Calculated properties

[PET-OMat-S (machine-learned potential)] Ba1 Pb1 Se2 in P4/mmm, #123: frequency of the lowest Γ-point optical mode (negative values denote imaginary frequencies) = -71.35 cm^-1
[HSE06 + spin-orbit coupling] Mg8 N6 Zn1 in P63/mcm, #193, negative charge carriers (e⁻): largest ratio of power factor to scattering time at 300 K = 1.8 ×10¹⁰ W/(m K² s), largest ratio of power factor to scattering time at 600 K = 5.1 ×10¹⁰ W/(m K² s), largest ratio of power factor to scattering time at 900 K = 9.1 ×10¹⁰ W/(m K² s)
[r²SCAN] Ba1 O6 Pt1 Sr2 in P21/c, #14 (remark: has imaginary modes; without LO-TO splitting): highest-frequency Γ mode without LO–TO splitting = 654 cm^-1
[r2SCAN+rVV10 with HSE06 band edges] Cs1 Po2 Sb1 in P21/c, #14, Sn_Sb center, growth conditions most conducive to defect formation (remark: further charges may be stable): defect formation energy at mid-gap = 0.49 eV
[r²SCAN] P1 Rh2 Si1 Sr1 in I4mm, #107: compression modulus = 75 GPa
[r2SCAN+U shifted to the HSE06 gap] Mg1 Mn4 O22 Si8 in P1, #1: refractive index (589 nm, 12° from c) = 1.21, principal refractive index at 589 nm (36° from b) = 1.66, principal refractive index at 589 nm (59° from b) = 2.06
[r2SCAN+rVV10] Se8 V1 W3 in P-6m2, #187: mean onsite force constant of the vanadium atoms = 221 N/m, mean onsite force constant of the tungsten atoms = 366 N/m, mean onsite force constant of the selenium atoms = 189 N/m
[r²SCAN] SrAu3Ge3 in P21/m: heat of formation = -0.26 eV per atom
[r²SCAN] sinoite (Si2N2O), V_N–C_N pair (remark: C_N–v_N(+1) can rearrange into a lower defect; C_N–v_N can rearrange into a lower defect): (2+/+) CTL above the VBM = -0.38 eV
[GGA-PBEsol] Ba1 Hf1 O8 Sb2 in P-3m1, #164: electron band mass = 0.42 mₑ
[r²SCAN] Al5 Pb1 Ra5 in P-6m2, #187: Al–Al nearest-neighbor distance = 2.66 Å, Ra–Al nearest-neighbor distance = 3.65 Å, Ra–Pb nearest-neighbor distance = 3.68 Å
[r2SCAN+SOC] Co3 Cu1 Nb1 Ta1 in R3m, #160, (0001) in-plane biaxial strain of +1.5%: computed electronic band gap = 0.00 eV
[r2SCAN+rVV10 with HSE06 band edges] Ag2 Al2 Se3 Te1 in C2, #5, N_Se center, 2b site (0, 0.74, 0.5), under growth conditions most favorable to the defect: ΔEf(q = 0) with the Fermi energy at the VBM = 3.22 eV, ΔEf(q = -1) with the Fermi energy at the VBM = 3.31 eV
[r2SCAN+U and HSE06] VAs2O7 in P21: elastic constant C44 = 51.6 GPa, elastic constant C55 = 32.5 GPa, elastic constant C66 = 42.7 GPa, elastic constant C15 = -26.8 GPa, elastic constant C25 = -25.2 GPa, elastic constant C35 = -23.4 GPa
[r²SCAN] Cu1 Ir2 Ni3 in Fddd, #70: electric field gradient Vzz at Cu = 0.81 ×10²¹ V/m², Cu quadrupolar asymmetry parameter ηQ = 0.73, Cu quadrupolar coupling magnitude = 4.33 MHz, highest pure quadrupole resonance frequency of copper = 2.35 MHz
[r2SCAN+rVV10] C4H12Cl4N2Pt in Cmce: G-modulus = 6.1 GPa, modulus of elasticity = 16.4 GPa, Poisson ratio = 0.36, crystal density = 2.72 g/cm^3, bulk modulus under hydrostatic loading = 18.7 GPa, universal anisotropy index A^U = 4.4
[r2SCAN with hybrid band edges] Be0.5Si0.5O1.29N0.14/silicon interface (remark: a learned potential made the glass; this method failed its lab check): conduction band discontinuity (barrier for electrons) = 2.54 eV, valence band discontinuity (barrier for holes) = 4.624 eV
[r2SCAN shifted to the HSE06 gap] Mg1 Ni2 Sb2 Zr1 in I-42d, #122: long-wavelength refractive index = 4.30, high-frequency dielectric constant = 18.5, refractive index at 589 nm = 4.35, optical anisotropy Δn in the long-wavelength limit = 0.062, optical birefringence at 589 nm = 0.574, E_onset (direct absorption, α = 1/μm) = 1.10 eV
[HSE06 + spin-orbit coupling] In0.0625Al0.9375Sb/GaSb on GaSb(110): conduction band step from In0.0625Al0.9375Sb to GaSb = -0.385 eV, valence band step from GaSb to In0.0625Al0.9375Sb = -0.361 eV, computed band gap of In0.0625Al0.9375Sb = 1.340 eV, computed band gap of GaSb = 0.593 eV
[r²SCAN] PdPtIn2 in Fm-3m: total DOS at the Fermi energy calculated with SOC = 0.31 per eV per atom
[r²SCAN] CaCoGa3 in C2/m: computed electronic band gap = 0.00 eV
[r²SCAN] Ge3 O8 Zn2 in C2/m, #12: square root of the a-axis mean-square displacement of O at 298 K = 0.075 Å, r.m.s. amplitude of vibration of oxygen parallel to the b axis at 298 K = 0.072 Å, rms displacement of O along c at 298 K = 0.068 Å
[r²SCAN] L12 FePd3 (110) in Pm-3m, #221, top layer 2 Pd, then FePd: E_vac − EF = 4.41 eV
[r2SCAN+rVV10] Au1 La6 Te2 in P-62m, #189: compression modulus = 48 GPa
[r2SCAN+rVV10 shifted to the HSE06 gap] C10H10N2NiS8 in P21/c, #14: computed absorption onset energy minus bandgap = 0.34 eV, E_onset (direct absorption, α = 10/μm) = 0.67 eV, ideal solar cell efficiency η (thickness L = 0.5 μm, direct absorption) = 3.4 %
[HSE06+BSE] Na1 S1 Se1 Y1 in R3m, #160: EB of the lowest-lying direct exciton = 0.519 eV, lowest bright exciton energy = 3.229 eV, refractive index n at 589 nm with electron-hole interaction = 2.666
[r2SCAN+U] Co1 Fr2 O4 Si1 in Cmc21, #36: average spin moment per Co atom including induced moments = 3 μB
[r2SCAN+rVV10] Ce2 Cs3 Pu1 Se6 in C2/m, #12: heat of formation = -1.96 eV per atom
[HSE] F6 K2 Tl1 Y1 in R3, #146: computed direct band gap = 6.29 eV, computed fundamental gap including spin–orbit effects = 6.02 eV, computed minimum vertical band gap in the presence of SOC = 6.03 eV
[r²SCAN] Ru1 Te2 Zr6 in P-62m, #189: total DOS at the Fermi energy calculated with SOC = 0.67 per eV per atom
[r²SCAN] Ca2YGaO in P4/mmm: elastic constant C11 = 139 GPa, elastic constant C12 = 27.6 GPa, elastic constant C13 = 37.2 GPa, elastic constant C33 = 145 GPa, elastic constant C44 = 63.3 GPa, elastic constant C66 = 51.2 GPa
[r2SCAN+rVV10] Ca3Al2Sb4 in C2/c: electron band mass = 0.61 mₑ